We ran r2SCAN on the (10-10) surface of FeCoNi2 in P-3m1 (4.3 Å film) (remark: doubtful: it includes the strain energy of another functional's geometry) and found that its specific surface energy is 2.2 J m⁻².
We ran rev-vdW-DF2 on CsLuCl₂Br₂ in #160 (at 0.5 GPa) (remark: doubtful) and found that its harmonic average of the effective mass of holes over crystal directions is 2.113 m_0.
When S on O's site in bixbyite In2O3 in Ia-3 is calculated with PBE0, the metastable double donor level (+/2+) above E_v is 2.46 eV and the metastable donor level (0/+) above E_v is 1.38 eV.
We ran r²SCAN+rVV10 on a hexagonal SrIn₂P₂(0001)/B1 MgO(100) junction and found that its work of separation is 0.559 J m⁻², its minimum interfacial distance is 2.29 Å and its interfacial dipole energy is 1.50 eV.
When the (001) facet of NaP₁₅ in #2 (terminated by P over 2 P, 2 P, P and P, from the bulk band edges) is calculated with HSE06, the surface electron affinity χ is 3.8 eV.
When BaAl₂O(BO₃)₂ in #155 is calculated with r2SCAN, the ΔE_f is -3.1 eV/atom.
When Al₄Ru₂CoCu in #38 is calculated with PET-OMat-S (machine-learned potential), the ΔE_f is -0.6 eV/atom.
We ran r2SCAN on Y₂ThSi₄ in #71 and found that its ρλ along the worst axis is 31.8 ×10⁻¹⁶ Ω m².
We ran r2SCAN on ZrTa₆Sn₆ in #191 and found that its imaginary part of the interband dielectric function at 3 eV is 17 and its imaginary part of the interband dielectric function at 5 eV is 14.
When a trigonal GeO₂(101̄0)/cubic ZnS(110) heterostructure is calculated with r²SCAN+rVV10 with HSE06 band edges, the hole barrier from GeO₂ into ZnS is -2.21 eV and the electron barrier from ZnS into GeO₂ is -0.184 eV.
We ran r2SCAN on Sr₃YMg₄ in #123 and found that its Y-site V_zz is 4.96 ×10²¹ V/m² and its EFG asymmetry (Y) is 0.00.
We ran r²SCAN+rVV10 and r²SCAN on BiTeI in #156 and found that its band center of the strongest IR absorption is 61 cm-1, its integrated IR intensity (strongest peak) is 317 km/mol, its sum of infrared (IR) band intensities is 550 km/mol and its highest polar LO phonon frequency is 156 cm-1.